crystal & space group & system & functional & remark & result \\
\hline
Be8PO7 & Cm, no. 8 & far pair & r2SCAN & doubtful: the cell, or its vacuum, may be too small for this result & interaction energy of the pair (negative for attraction) -1.550 eV \\
CrFe8 & I4/mmm, no. 139 & - & r2SCAN & - & magnetic moment 1.97 μB per atom \\
amorphous Ge25As20In14Se41 & - & - & r2SCAN with HSE06's shift & a learned potential made the glass; this method failed a lab check: Tauc gap, between like materials & theoretical Tauc gap 0.841 eV \\
SrCuZn(PO4)2 & P-1, no. 2 & - & r2SCAN shifted to the HSE06 gap & - & refractive index at 589 nm (at 43° from b) 1.67; refractive index at 589 nm (at 50° from b) 1.73; refractive index at 589 nm (at 33° from c) 1.74 \\
RhIr7 & Fm-3m, no. 225 & - & r2SCAN & - & permittivity at 633 nm (ε1) -23; permittivity at 633 nm (ε2) 37 \\
Ca2LuAgTe4 & P2/m, no. 10 & - & PBEsol & - & shear modulus (Hill average) 23.11 GPa; Young's modulus (Hill average) 59.88 GPa; Poisson's ratio (Hill average) 0.296; longitudinal speed of sound in a polycrystal 3.573 km/s; transverse speed of sound in a polycrystal 1.924 km/s \\
Sr2FeIr2 & Immm & - & r2SCAN & - & field gradient Vzz (Sr) -9.13 ×10²¹ V/m²; field gradient's asymmetry (Sr) 0.74; quadrupole coupling size (Sr) 67.3 MHz; highest NQR line (Sr) 10.7 MHz; field gradient Vzz (Fe) -7.68 ×10²¹ V/m²; field gradient's asymmetry (Fe) 0.37 \\
AgCuAl2 & R3m, no. 160 & - & EAM (force field) & doubtful: it relaxed to a cell whose proportions differ from the given one's by over 8% & lowest optical phonon at the zone centre (negative if imaginary) 54.60 cm⁻¹ \\
Cs3Tb2DyS6 & C2/m, no. 12 & cesium-on-terbium antisite (CsTb) & r2SCAN+rVV10 with HSE06 band edges & further charges may be stable & unpaired electrons outside 4f shells (charge -1) 1; unpaired electrons outside 4f shells (charge -2) 0.00 \\
C10H9ClN4S & P-1, no. 2 & - & r2SCAN+rVV10 & - & nearest neighbours (C–Cl) 1.73 Å \\
Sr2P6O17 & P2_1, no. 4 & - & r2SCAN & - & distance to the next valence band 0.00 eV \\
Ti2Ni2Sb & P4/mbm, no. 127 & - & r2SCAN & - & reflectance (450 nm) 57 %; reflectance (550 nm) 61 %; reflectance (633 nm) 60 %; reflectance (650 nm) 60 % \\